DFT results

Calculations on HgGaTeI in #156 with PBEsol+D4 yield a cell volume V of 124.9 Å³ and a number of atoms in the cell of 4.
Calculations on Zr$_{3}$CN$_{2}$ in #189 with r²SCAN yield a conventional cell volume of 76.30 Å³ and a number of formula units Z of 1.
Calculations on Ga$_{4}$N$_{3}$Sb in #156 with GFN1-xTB (tight binding) yield a unit-cell volume of 127.7 Å³ and a number of formula units Z of 1.
Calculations on Al$_{5}$GaN$_{2}$P$_{3}$As in #8 with PET-OMat-S+D3(BJ) (machine-learned potential) yield a conventional cell volume of 403.6 Å³, a number of atoms in the cell of 24 and a volume per atom of 16.82 Å³.
Calculations on LiNiAlI$_{6}$ in #146 with r²SCAN yield a unit-cell volume (hexagonal axes, 27 atoms) of 902.9 Å³.
Calculations on Hf$_{2}$CrMn$_{3}$ in #166 with PET-OMat-S (machine-learned potential) yield a conventional cell volume (hexagonal axes, Z = 3) of 258.5 Å³.
Calculations on Sn$_{5}$I$_{12}$ in #149 with r2SCAN+rVV10 yield a unit cell volume (Z = 1) of 698.5 Å³.
Calculations on SbAl$_{7}$As$_{8}$ in #25 with GFN1-xTB (tight binding) yield a unit cell volume of 359.7 Å³ and a number of formula units Z of 1.
Calculations on CrFeCl$_{3}$Br$_{3}$ in #146 with rev-vdW-DF2 yield a unit cell volume (hexagonal axes) of 588.9 Å³, a number of atoms in the cell of 24 and a volume per atom of 24.54 Å³.
Calculations on ordered Na$_{0.25}$Li$_{0.75}$NbO$_{3}$ in #229 with HSE06 yield a volume of the unit cell of 480.4 Å³, a number of atoms in the cell of 40 and a volume per atom of 12.01 Å³.
Calculations on TiZr$_{5}$C$_{3}$ in #146 with r²SCAN yield a volume of the conventional unit cell (hexagonal axes, 27 atoms) of 453.5 Å³.
With r2SCAN+rVV10, we obtain for ordered Mg$_{0.5}$Cd$_{0.5}$Te in #113 a volume of the unit cell of 223.3 Å³ and a number of atoms in the cell of 8.
With r2SCAN+rVV10, we obtain for rubidium silanide in #160 a cell volume V (hexagonal axes) of 299.7 Å³ and a number of atoms in the cell of 15.
With r²SCAN, we obtain for LaBi$_{2}$Sb in #12 a volume of the unit cell of 244.4 Å³, a number of formula units Z of 2 and a volume per atom of 30.55 Å³.
With PBE, we obtain for HfTi$_{2}$O$_{6}$ in #5 a cell volume V of 379.5 Å³ and a number of formula units Z of 2.
Calculations on ordered HfS$_{1.2}$Se$_{0.8}$ in #8 with SevenNet-0+D3(BJ) (machine-learned potential) yield a volume of the conventional unit cell (30 atoms) of 672.3 Å³ and a volume per atom of 22.41 Å³.
With PBE+D3, we obtain for Sn$_{2}$SiGeO$_{8}$ in #1 a volume of the conventional unit cell of 214.7 Å³ and a number of formula units Z of 1.
Calculations on Ir$_{2}$ClBr$_{5}$ in #38 with PBE+D3(BJ) yield a conventional cell volume of 438.5 Å³, a number of formula units Z of 2 and a volume per atom of 27.41 Å³.
With PBEsol, we obtain for NaCl-type yttrium monosulfide a unit cell volume of 162.7 Å³ and a number of atoms in the cell of 8.
Calculations on Ti2CrFe in Fm-3m with PBEsol yield a unit cell volume of 207.9 Å³ and a number of formula units Z of 4.
With MS2, we obtain for β-germanium disulfide in #14 a conventional cell volume of 1384 Å³ and a number of formula units Z of 16.
With r²SCAN, we obtain for Zr$_{7}$Ni$_{8}$Sb$_{8}$ in #216 a unit cell volume of 1795 Å³, a number of formula units Z of 4 and a volume per atom of 19.51 Å³.
Calculations on CsCoAuAs in #129 with r²SCAN yield a cell volume V (Z = 2) of 200.3 Å³ and a volume per atom of 25.04 Å³.
Calculations on ErBiW$_{2}$O$_{9}$ in #62 with r2SCAN+rVV10 yield a conventional cell volume (Z = 4) of 696.3 Å³.
With r²SCAN, we obtain for Hf$_{2}$Ga$_{2}$Al in #43 a conventional cell volume (Z = 8) of 698.8 Å³ and a volume per atom of 17.47 Å³.
Calculations on Cs$_{2}$YBiS$_{4}$ in #10 with r²SCAN yield a volume of the conventional unit cell (Z = 1) of 239.9 Å³.
With MACE-MPA-0+D3(BJ) (machine-learned potential), we obtain for InGa5PAs5 in Cm a volume of the conventional unit cell (Z = 2) of 561.6 Å³.
With r2SCAN+rVV10, we obtain for VSb2Se7 in P-1 a unit cell volume (80 atoms) of 2222 Å³.
Calculations on Fe$_{2}$InO in #141 with PBEsol (remark: not the ground state) yield a conventional cell volume of 244.3 Å³, a number of formula units Z of 4 and a volume per atom of 15.27 Å³.
With r²SCAN, we obtain for ordered GaP$_{0.75}$As$_{0.25}$ in #156 a unit cell volume of 166.8 Å³ and a number of atoms in the cell of 8.
With r²SCAN, we obtain for Rh$_{4}$Pd$_{2}$Pt in #166 a cell volume (hexagonal axes) of 300.1 Å³ and a number of atoms in the cell of 21.
With r²SCAN, we obtain for Na$_{2}$CaMn$_{2}$GeV$_{2}$O$_{12}$ in #142 a unit cell volume (160 atoms) of 1856 Å³.